Computed values

r²SCAN gives GeO₁₂S₃Zn (space group R3c) a largest thickness-shear coupling k² of 1.9 %, a maximum effective transverse piezoelectric coefficient e_31,f of 0.26 C/m2 and a maximum piezoelectric energy-harvesting figure of merit (FOM) of 1.1 GPa.
r²SCAN predicts that CdN₃O₆Tl (space group R3) has a largest thickness-shear coupling k² of 1.7 %, a maximum effective transverse piezoelectric coefficient e_31,f of 0.22 C/m2 and a maximum piezoelectric energy-harvesting figure of merit (FOM) of 0.51 GPa.
r2SCAN+rVV10 and r2SCAN gives AsCa₂MgSb (space group Cmc2₁) a largest thickness-shear coupling k² of 2.4 %, a maximum effective transverse piezoelectric coefficient e_31,f of 0.42 C/m2 and a maximum piezoelectric energy-harvesting figure of merit (FOM) of 1.4 GPa.
r2SCAN+rVV10 and r2SCAN predicts that Zn3Al2Te6 (space group R3) has a largest thickness-shear coupling k² of 0.3 %, a maximum effective transverse piezoelectric coefficient e_31,f of 0.08 C/m2 and a maximum piezoelectric energy-harvesting figure of merit (FOM) of 0.07 GPa.
r²SCAN gives type-VIII clathrate silicon a largest thickness-shear coupling k² of 0.0 %, a maximum effective transverse piezoelectric coefficient e_31,f of 0.00 C/m2 and a maximum piezoelectric energy-harvesting figure of merit (FOM) of 0 GPa.
r2SCAN+rVV10 and r2SCAN gives AgAlSe₄Si (space group I-4) a largest thickness-shear coupling k² of 2.2 %, a maximum effective transverse piezoelectric coefficient e_31,f of 0.25 C/m2 and a maximum piezoelectric energy-harvesting figure of merit (FOM) of 0.86 GPa.
r2SCAN+U and HSE06 gives FeLiO₄Si (space group Pc) a largest thickness-shear coupling k² of 6.7 %, a maximum effective transverse piezoelectric coefficient e_31,f of 0.49 C/m2 and a maximum piezoelectric energy-harvesting figure of merit (FOM) of 3.7 GPa.
r²SCAN predicts that CdCu₂GeS₃Se (space group Cm) has a largest thickness-shear coupling k² of 1.6 %, a maximum effective transverse piezoelectric coefficient e_31,f of 0.23 C/m2 and a maximum piezoelectric energy-harvesting figure of merit (FOM) of 0.5 GPa.
r²SCAN gives HfSnO4 (space group I-4m2) a largest thickness-shear coupling k² of 0.2 %, a maximum effective transverse piezoelectric coefficient e_31,f of 0.26 C/m2 and a maximum piezoelectric energy-harvesting figure of merit (FOM) of 0.75 GPa.
r²SCAN predicts that B₅Ca₃La₃O₁₅ (space group P6₃mc) has a largest thickness-shear coupling k² of 0.0 %, a maximum effective transverse piezoelectric coefficient e_31,f of 0.09 C/m2 and a maximum piezoelectric energy-harvesting figure of merit (FOM) of 0.1 GPa.
PBEsol+U gives CrMnO₁₂V₄ (space group P1) a largest thickness-shear coupling k² of 4.8 %, a maximum effective transverse piezoelectric coefficient e_31,f of 0.64 C/m2 and a maximum piezoelectric energy-harvesting figure of merit (FOM) of 3.4 GPa.
r²SCAN gives AlCa₃Na₃P₄ (space group P6₃mc) a largest thickness-shear coupling k² of 1.8 %, a maximum effective transverse piezoelectric coefficient e_31,f of 0.35 C/m2 and a maximum piezoelectric energy-harvesting figure of merit (FOM) of 0.95 GPa.
r2SCAN+rVV10 and r2SCAN gives Mg2TeSe (space group R3m) a largest thickness-shear coupling k² of 2.5 %, a maximum effective transverse piezoelectric coefficient e_31,f of 0.19 C/m2 and a maximum piezoelectric energy-harvesting figure of merit (FOM) of 0.6 GPa.
r²SCAN predicts that BeSe₂Zn (space group P-4m2) has a largest thickness-shear coupling k² of 0.3 %, a maximum effective transverse piezoelectric coefficient e_31,f of 0.11 C/m2 and a maximum piezoelectric energy-harvesting figure of merit (FOM) of 0.16 GPa.
r2SCAN+rVV10 and r2SCAN gives AgGaSe₄Si (space group I-4) a largest thickness-shear coupling k² of 1.3 %, a maximum effective transverse piezoelectric coefficient e_31,f of 0.18 C/m2 and a maximum piezoelectric energy-harvesting figure of merit (FOM) of 0.4 GPa.
r²SCAN gives AlIrMnTa (space group F-43m) a largest thickness-shear coupling k² of 2.2 %, a maximum effective transverse piezoelectric coefficient e_31,f of 1.26 C/m2 and a maximum piezoelectric energy-harvesting figure of merit (FOM) of 3.8 GPa.
r2SCAN+rVV10 and r2SCAN gives HgBeTe2 (space group Pmc21) a largest thickness-shear coupling k² of 0.4 %, a maximum effective transverse piezoelectric coefficient e_31,f of 0.11 C/m2 and a maximum piezoelectric energy-harvesting figure of merit (FOM) of 0.11 GPa.
r2SCAN+rVV10 and r2SCAN predicts that HfTiS6 (space group Pm) has a largest thickness-shear coupling k² of 0.2 %, a maximum effective transverse piezoelectric coefficient e_31,f of 0.05 C/m2 and a maximum piezoelectric energy-harvesting figure of merit (FOM) of 0.05 GPa.
r2SCAN+U+rVV10 and HSE06 predicts that γ-iron oxyhydroxide (space group Cmc2₁) has a largest thickness-shear coupling k² of 8.7 %, a maximum effective transverse piezoelectric coefficient e_31,f of 0.66 C/m2 and a maximum piezoelectric energy-harvesting figure of merit (FOM) of 4.4 GPa.
r²SCAN gives thorium(IV) phosphide (space group I-43d) a largest thickness-shear coupling k² of 1.3 %, a maximum effective transverse piezoelectric coefficient e_31,f of 0.56 C/m2 and a maximum piezoelectric energy-harvesting figure of merit (FOM) of 1.0 GPa.